DFT results

Ti4Fe3Pd (P4/mmm), neutral Fe vacancy (site 1 of 3), 32-atom cell, from the pure elements; r²SCAN (remark: doubtful); formation energy 1.61 eV
Ge2ZrF8 (C2/m, No. 12), Cl-on-F substitution (site 3 of 3), 1 in 32; HSE06 (remark: doubtful: it includes the strain energy of another functional's geometry); substitution energy 2.19 eV
BaNb4O6 (P4/mmm, No. 123), Nb 3d core electrons, reference: niobium, in space group 229; r²SCAN; binding energy from the Fermi level 204.16 eV; binding energy shift 1.86 eV; initial state part of the shift 1.81 eV; screening part of the shift 0.05 eV
BaSrTaNbO6 (F-43m, No. 216); SevenNet-l3i5 (machine-learned potential); shear modulus (Hill average) 71.28 GPa; Young's modulus (Hill average) 187.6 GPa; highest zone-centre vibration of the computed cell 667.5 cm⁻¹; Poisson's ratio (Hill average) 0.316; longitudinal speed of sound in a polycrystal 6.114 km/s; transverse speed of sound in a polycrystal 3.173 km/s
SrZrO3 (C2/m, No. 12); HSE06; calculated least direct gap 5.35 eV; calculated band gap with spin-orbit coupling 5.30 eV
AlSe (R3m, No. 160); r2SCAN+rVV10; barrier to sliding 1.05 meV/Å²; barrier to sliding, at the harder gap if there are two 1.05 meV/Å²
La3In5S12 (Ia-3d, No. 230); r2SCAN+rVV10; electron density of states mass 0.29 m_e; effective density of conduction states at 300 K 4e+18 per cm³; distance to the next conduction band 0.13 eV; hole mass 3.3 m_e; hole density of states mass 6.3 m_e; effective density of valence states at 300 K 4e+20 per cm³
Ta2NbRh (P4/mmm, No. 123); r²SCAN; colour CIELAB (L*) 83; colour CIELAB (a*) 0.00; colour CIELAB (b*) 6; colour CIELAB (C*) 6
Zr2NbC2 (C2/m, No. 12); r²SCAN; permittivity at 633 nm (ε1) 2.9; permittivity at 633 nm (ε2) 13
CaCuF4 (I4/mcm, No. 140); r2SCAN+U; shear modulus 38 GPa; Young's modulus 100 GPa
Mn3ZnCN (P-3m1); r²SCAN; electrons per atom (filled shells, Mn 3d) 5.5; band centre from the Fermi level (filled shells, Mn 3d) -3.25 eV; electrons per atom (filled shells, Zn 3d) 10; band centre from the Fermi level (filled shells, Zn 3d) -7.42 eV; electrons per atom (filled shells, C 2p) 3.4; band centre from the Fermi level (filled shells, C 2p) -4.65 eV
Ce2PrSmN4 (P2/m, No. 10); HSE06 (remark: 4f moments left out); sizes of the largest moments within atomic spheres (Ce) 0.87 μB